| Formula | Symmetry | Case | Functional | Result |
|---|---|---|---|---|
| Ag₄Pd₂Sr₃ | C2/m | - | r²SCAN | interband ε2 (0.5 eV) 8.4; interband ε2 (0.75 eV) 4.2; interband ε2 (1 eV) 7.5; interband ε2 (1.25 eV) 15; interband ε2 (1.5 eV) 13; interband ε2 (2 eV) 14 |
| C54 TiGe2 | Fddd | neutral Ge vacancy, Ge-rich | r²SCAN | unrelaxed formation energy 1.84 eV; change of net moment 0.0 μB |
| ZrSe3 | Cmcm | - | r2SCAN+rVV10 | nearest neighbours (Se–Se) 2.35 Å; nearest neighbours (Zr–Se) 2.73 Å |
| Cu₂HgSSiTe₃ | Cm | vacant copper site, in the growth limit that most favours this defect | r2SCAN+rVV10 with HSE06 band edges | formation energy with Fermi level in mid gap 0.11 eV |